{"compound": "As2Hg", "space_group": "I4122", "method": "r2SCAN+D4", "unit cell volume [Å³]": 306.0, "number of atoms in the cell": 12}
{"compound": "RbNa2TeH", "space_group": "P4/mmm", "method": "LDA", "unit-cell volume [Å³]": 124.1, "number of formula units Z": 1}
{"compound": "GaO6Y3", "space_group": "R-3", "method": "r2SCAN", "cell volume V (hexagonal axes, Z = 6) [Å³]": 807.0}
{"compound": "SSeSn2", "space_group": "R-3m", "method": "PET-OMAD-S (machine-learned potential)", "cell volume V (hexagonal axes) [Å³]": 299.1, "number of formula units Z": 3}
{"compound": "BCV2", "space_group": "Amm2", "method": "PBEsol", "unit cell volume [Å³]": 67.41, "number of formula units Z": 2}
{"compound": "In2La8Sn", "space_group": "Immm", "method": "r2SCAN", "unit-cell volume (Z = 2) [Å³]": 745.1}
{"compound": "In2O3", "space_group": "Pnma", "method": "PBEsol", "unit cell volume [Å³]": 237.4, "number of formula units Z": 4, "volume per atom [Å³]": 11.87}
{"compound": "In5P3Sb2", "space_group": "R3m", "method": "r2SCAN", "cell volume (hexagonal axes) [Å³]": 880.9, "number of formula units Z": 3, "volume per atom [Å³]": 29.36}
{"compound": "AlInSb2", "space_group": "R3m", "method": "PBEsol", "unit cell volume (hexagonal axes) [Å³]": 380.3, "number of formula units Z": 3, "volume per atom [Å³]": 31.69}
{"compound": "BaLa2O5Zn", "space_group": "I4/mcm", "method": "PBE+D3", "unit cell volume (Z = 4) [Å³]": 549.4}
{"compound": "C11H11F3N2O4S", "space_group": "P-1", "method": "r2SCAN+rVV10", "cell volume V (Z = 2) [Å³]": 654.1}
{"compound": "rutile manganese difluoride", "method": "r2SCAN", "volume of the unit cell [Å³]": 78.08, "number of atoms in the cell": 6}
{"compound": "AgPd3", "space_group": "Pmm2", "method": "HSE06", "volume of the unit cell [Å³]": 62.42, "number of atoms in the cell": 4}
{"compound": "B2BaCo2", "space_group": "I4/mmm", "method": "r2SCAN", "unit cell volume [Å³]": 149.2, "number of formula units Z": 2, "volume per atom [Å³]": 14.92}
{"compound": "TaMg", "space_group": "Pm-3m", "method": "MACE-MPA-0 (machine-learned potential)", "unit cell volume [Å³]": 37.06, "number of atoms in the cell": 2}
{"compound": "Ag6AlEu2Ga3", "space_group": "P-6m2", "method": "PBEsol", "unit-cell volume (12 atoms) [Å³]": 235.1}